Calculations on BaSrRhCu in R3m with r²SCAN+rVV10 yield an average Bader charge of Ba of 0.89 e, an average Bader charge of Sr of 0.87 e, an average Bader charge of Rh of -1.25 e and an average Bader charge of Cu of -0.51 e.
Calculations on ordered Hf1.5Zr0.5Zn in P4/mmm with r²SCAN yield an average Bader charge of Hf of 0.57 e, an average Bader charge of Zr of 0.54 e and an average Bader charge of Zn of -1.13 e.
With r²SCAN, we obtain for HfPdZn in P-62m an average Bader charge of Hf of 1.68 e, an average Bader charge of Pd of -1.49 e and an average Bader charge of Zn of -0.19 e.
With r²SCAN, we obtain for the cerium cobalt boride Ce2Co7B3 in P6/mmm an average Bader charge of Ce of 1.32 e, an average Bader charge of Co of -0.18 e and an average Bader charge of B of -0.47 e.
With r²SCAN+U, we obtain for Sr4ScMoO8 in P2/m an average Bader charge of Sr of 1.60 e, an average Bader charge of Sc of 2.06 e, an average Bader charge of Mo of 2.64 e and an average Bader charge of O of -1.39 e.
With r²SCAN, we obtain for YPd2Zn in Pmmn an average Bader charge of Y of 1.73 e, an average Bader charge of Pd of -0.89 e and an average Bader charge of Zn of 0.04 e.
With r²SCAN, we obtain for intermetallic MgNi12Ga3 in P4/mmm an average Bader charge of Mg of 1.59 e, an average Bader charge of Ni of -0.25 e and an average Bader charge of Ga of 0.46 e.
With r²SCAN, we obtain for HfZrFeGe2 in C2/m an average Bader charge of Hf of 1.47 e, an average Bader charge of Zr of 1.35 e, an average Bader charge of Fe of -0.29 e and an average Bader charge of Ge of -1.26 e.
With r²SCAN, we obtain for CaRuIrSi2 in I-4m2 an average Bader charge of Ca of 1.42 e, an average Bader charge of Ru of -0.91 e, an average Bader charge of Ir of -1.78 e and an average Bader charge of Si of 0.64 e.
With r²SCAN, we obtain for HfFeSi in P-62m an average Bader charge of Hf of 1.53 e, an average Bader charge of Fe of -0.27 e and an average Bader charge of Si of -1.26 e.
With r²SCAN, we obtain for the barium gold indium germanide BaAuInGe2 in I4mm an average Bader charge of Ba of 1.29 e, an average Bader charge of Au of -0.91 e, an average Bader charge of In of 0.11 e and an average Bader charge of Ge of -0.25 e.
Calculations on the aluminum americium selenide Al2AmSe4 in Cccm with r²SCAN+rVV10 yield an average Bader charge of Al of 2.23 e, an average Bader charge of Am of 1.44 e and an average Bader charge of Se of -1.47 e.
With r²SCAN, we obtain for intermetallic Mg3Ag4Ga in R-3m an average Bader charge of Mg of 1.57 e, an average Bader charge of Ag of -1.16 e and an average Bader charge of Ga of -0.05 e.
With r²SCAN, we obtain for intermetallic V2Ni9Zn in P4/mmm an average Bader charge of V of 1.16 e, an average Bader charge of Ni of -0.29 e and an average Bader charge of Zn of 0.31 e.
With r²SCAN, we obtain for Ca6Zn5In in Cmmm an average Bader charge of Ca of 1.30 e, an average Bader charge of Zn of -1.25 e and an average Bader charge of In of -1.50 e.
Calculations on the calcium europium fluoride CaEu4F10 in Immm with r²SCAN yield an average Bader charge of Ca of 1.71 e, an average Bader charge of Eu of 1.70 e and an average Bader charge of F of -0.85 e.
With r²SCAN+rVV10, we obtain for C14H12N2NiO2 in P21/c an average Bader charge of N of -1.25 e, an average Bader charge of H of 0.12 e, an average Bader charge of Ni of 1.07 e, an average Bader charge of C of 0.16 e and an average Bader charge of O of -1.17 e.
Calculations on RhAgSn4 in I4/mcm with r²SCAN yield an average Bader charge of Rh of -0.80 e, an average Bader charge of Ag of -0.14 e and an average Bader charge of Sn of 0.24 e.
With r²SCAN, we obtain for intermetallic ScZr3Rh4 in Pmmm an average Bader charge of Sc of 1.58 e, an average Bader charge of Zr of 1.58 e and an average Bader charge of Rh of -1.58 e.
Calculations on CaCo3(CO3)4 in P1 with r²SCAN+U yield an average Bader charge of Ca of 1.67 e, an average Bader charge of Co of 1.50 e, an average Bader charge of C of 2.39 e and an average Bader charge of O of -1.31 e.
With r²SCAN, we obtain for intermetallic TaCoIrCu in F-43m an average Bader charge of Ta of 1.47 e, an average Bader charge of Co of -0.13 e, an average Bader charge of Ir of -1.39 e and an average Bader charge of Cu of 0.04 e.
With r²SCAN+U, we obtain for the silver copper fluoride Ag2Cu2F5 in Imma an average Bader charge of Ag of 0.75 e, an average Bader charge of Cu of 1.11 e and an average Bader charge of F of -0.74 e.
With r²SCAN+U, we obtain for NiMnTeO6 in P42nm an average Bader charge of Ni of 1.42 e, an average Bader charge of Mn of 2.06 e, an average Bader charge of Te of 3.44 e and an average Bader charge of O of -1.15 e.
With r²SCAN+rVV10, we obtain for C11H17N5S2 in P-1 an average Bader charge of C of 0.37 e, an average Bader charge of H of 0.04 e, an average Bader charge of N of -1.08 e and an average Bader charge of S of 0.31 e.